Calculated properties

Q: What does r2SCAN give for cubic Al₆Ca₄O₁₆S?
A: The per-atom electron population of the occupied Al(3p) states is 0.7, the VBM-referenced center of mass of the occupied Al 3p partial DOS is -2.89 eV, the per-atom electron population of the occupied S(3p) states is 1.2, the VBM-referenced center of mass of the occupied S 3p partial DOS is -6.02 eV, the per-atom electron population of the occupied O(2p) states is 5.2 and the VBM-referenced center of mass of the occupied O 2p partial DOS is -2.07 eV.

Q: What does r2SCAN give for MnCuAu5 (space group P4/mmm)?
A: The per-atom electron population of the occupied Mn(3d) states is 5.4, the occupied Mn 3d band center relative to the Fermi level is -3.74 eV, the per-atom electron population of the occupied Cu(3d) states is 9.8, the occupied Cu 3d band center relative to the Fermi level is -2.85 eV, the per-atom electron population of the occupied Au(5d) states is 9.7 and the occupied Au 5d band center relative to the Fermi level is -4.75 eV.

Task: estimate the r2SCAN+U result for Rb3V2Cl2F5 (space group I4/mmm).
Answer: per-atom electron population of the occupied Rb(4p) states 6.0, VBM-referenced center of mass of the occupied Rb 4p partial DOS -10.59 eV, per-atom electron population of the occupied V(3d) states 3.4, VBM-referenced center of mass of the occupied V 3d partial DOS -0.64 eV, per-atom electron population of the occupied Cl(3p) states 5.7 and VBM-referenced center of mass of the occupied Cl 3p partial DOS -3.43 eV

Q: What does r2SCAN+U give for AsCoO₆Zn₂ (space group C2/c)?
A: The per-atom electron population of the occupied Zn(3d) states is 9.9, the VBM-referenced center of mass of the occupied Zn 3d partial DOS is -4.48 eV, the per-atom electron population of the occupied Co(3d) states is 7.2, the VBM-referenced center of mass of the occupied Co 3d partial DOS is -2.00 eV, the per-atom electron population of the occupied As(4s) states is 0.6 and the VBM-referenced center of mass of the occupied As 4s partial DOS is -9.64 eV.